First-principles data

[r²SCAN and r²SCAN+rVV10] AgTbTe2 (P-421m): ordinary refractive index = 3.199, refractive index nc (E ∥ c) = 3.065
[PET-OMAD-S (machine-learned potential)] Mg3Zr2Hf (I4/mmm): ΔEf = 0.15 eV per atom
[r²SCAN+rVV10] N2H8ReCl6 (Fm-3m): minimum nitrogen–hydrogen bond distance d_min = 1.03 Å, minimum rhenium–chlorine bond distance d_min = 2.36 Å
[HSE06 with spin–orbit coupling] Al0.3125Ga0.6875As0.4375Sb0.5625/In0.4375Al0.5625As on InP(001): conduction-band edge of In0.4375Al0.5625As above that of Al0.3125Ga0.6875As0.4375Sb0.5625 = -0.232 eV, valence-band edge of Al0.3125Ga0.6875As0.4375Sb0.5625 above that of In0.4375Al0.5625As = 0.633 eV, calculated bandgap of Al0.3125Ga0.6875As0.4375Sb0.5625 = 1.127 eV, calculated bandgap of In0.4375Al0.5625As = 1.528 eV
[DFT-r2SCAN] MgSiP1.5As0.5 (I-42d), statistically disordered mixed crystal: ΔH_mix = 3.4 meV atom⁻¹, regular-solution coefficient of the mixing energy = 0.037 eV per shared site, density ρ = 2.64 g/cm³, volume in excess of the Vegard's law prediction = -0.1 %
[r²SCAN+rVV10] cadmium sulfide (CdS) (P42/mnm): calculated bandgap energy = 1.70 eV; vs experiment: CdS (phase not stated): band gap 2.4 eV (bulk macrocrystals)
[DFT-r2SCAN] CoVSrAs2 (I-4m2): K0 = 65 GPa
[a learned potential] GeSbTe glass (atomic ratio Ge:Sb:Te = 23:11:66): density ρ = 5.557 g/cm³, atomic density (N) = 29.276 atoms/nm³, mean number of nearest neighbours per atom = 2.852
[DFT-r2SCAN] PtPd4Fe2 (Immm): mean Bader atomic volume of iron = 10.7 Å³, mean Bader atomic volume of palladium = 15.7 Å³, mean Bader atomic volume of platinum = 18.1 Å³
[r²SCAN+rVV10] Ac4BCl5 (Immm): atomic volume = 30.7 Å³/atom
[r²SCAN with HSE06 band edges] Be2ZnSe3 (Cc), point defect N_Se, at (0.13, 0.26, 0.87) on Wyckoff site 4a, growth optimized to form this defect: formation energy in the +1 charge state with the Fermi level at the valence band maximum = 3.74 eV, formation energy in the 0 charge state with the Fermi level at the valence band maximum = 3.00 eV, formation energy in the -1 charge state with the Fermi level at the valence band maximum = 3.10 eV
[DFT-r2SCAN] CaMg6Ag6 (Immm): atomic volume = 20.1 Å³/atom
[r²SCAN+U] CuNiCr2O8 (C2/m): convex hull distance ΔE_hull = 6 meV atom⁻¹, density ρ = 4.17 g/cm³
[r²SCAN shifted to the HSE06 gap] Ba3CO3Cl4 (Pnma): direct absorption onset at α = 1 μm⁻¹ = 7.16 eV, calculated onset–gap separation (E_onset − E_gap) = 0.65 eV, direct absorption onset at α = 10 μm⁻¹ = 7.56 eV, direct absorption coefficient at 589 nm = 0.00 per μm, ideal solar cell efficiency η (thickness L = 0.5 μm, direct absorption) = 0.0 %
[r²SCAN+rVV10] PbFe12O19 (P63/mmc): Fe spin moment = 3.82 μ_B, O spin moment = 0.42 μ_B
[r²SCAN with spin–orbit coupling] BiSb3Te6 (Cm) (remark: The undoped crystal's own electrons and holes change the coefficient by 10 μV/K or more up to 10¹⁸ per cm³ at 300 K, up to 10¹⁹ at 600 K and up to 10²⁰ at 900 K, and the second set's often at heavier doping and lower temperature too. Those values hang on the gap, and on giving electrons and holes the same relaxation time. r2SCAN usually makes a gap too narrow. HSE06 gives these bands a gap of 0.12 eV): thermopower of the undoped material at 300 K assuming DOS-proportional scattering = -58 μV K⁻¹, thermopower of the undoped material at 600 K assuming DOS-proportional scattering = -64 μV K⁻¹, thermopower of the undoped material at 900 K assuming DOS-proportional scattering = -62 μV K⁻¹
[r²SCAN+U+rVV10] VCrKBr6 (P-31c): convex hull distance ΔE_hull = 28 meV atom⁻¹, density ρ = 3.78 g/cm³
[r²SCAN+rVV10] Cu2BaSb2 (P4/nmm): net magnetization = 0.00 μ_B/atom
[r²SCAN+rVV10] Bi2AuPdBa (P21/m): avg. Im ε_inter for λ from 800 to 2500 nm = 28
[r²SCAN shifted to the HSE06 gap] Ir2Li3H9 (P63/mmc): direct absorption onset at α = 1 μm⁻¹ = 3.07 eV, calculated onset–gap separation (E_onset − E_gap) = 0.14 eV, direct absorption onset at α = 10 μm⁻¹ = 3.25 eV, direct absorption coefficient at 589 nm = 0.00 per μm, ideal solar cell efficiency η (thickness L = 0.5 μm, direct absorption) = 3.7 %
[r²SCAN+rVV10] C17H12ClNO5 (P-1): carbon 2p occupation number per atom = 2.6, centroid of the occupied C 2p PDOS (E_VBM = 0) = -5.18 eV, hydrogen 1s occupation number per atom = 0.7, centroid of the occupied H 1s PDOS (E_VBM = 0) = -5.61 eV, oxygen 2p occupation number per atom = 4.4, centroid of the occupied O 2p PDOS (E_VBM = 0) = -4.09 eV
[r²SCAN+rVV10] Tb6Br7 (C2/m): ΔEf = -1.53 eV per atom
[r²SCAN with HSE06 band edges] Al3O3N (R-3m), point defect N_Al, 6c lattice site at (0, 0, 0.37) in reduced coordinates (remark: further charges may be stable): unpaired electron count at charge 0 = 0.00, unpaired electron count at charge -1 = 1, unpaired electron count at charge -2 = 2, unpaired electron count at charge -3 = 1, unpaired electron count at charge -4 = 0.00
[DFT-HSE06] InGaZnO4 glass, point defect C_i (remark: this method missed its lab check; a learned potential made the glass; only 3 of 6 sites gave a value; often inside a band): SD of vertical charge transition level from E_VBM across defect sites (q: +2 → +3) = 0.05 eV